Computed values

A (10-10)-oriented surface of BaSrFe4O8 (#162) (BaSrO2-terminated, with Fe2O3 beneath, from the bulk band edges) was studied in r2SCAN+U, where its surface electron affinity equals 1.26 eV.
Within HSE06, a (11-20)-oriented surface of Rb6HgSe4 (#186) (Rb-terminated, with RbSe beneath, from the bulk band edges) is found to have a surface electron affinity of 1.03 eV.
Within r2SCAN+rVV10, a (001)-oriented surface of C7H8BNO2 (#19) (H-terminated, with CH, H, H, CO, H, BO, C, HN and CH beneath, from the bulk band edges) is found to have a surface electron affinity of 2.55 eV.
Within r2SCAN, a (10-1)-oriented surface of Ba5SrO6 (#12) (Ba5SrO6-terminated, with Ba5SrO6 beneath, from the bulk band edges) is found to have a surface electron affinity of 0.89 eV.